DFT results

Sr2MnO3F (P4/nmm)
functional: r2SCAN+U
CBM effective mass: 1.30 mₑ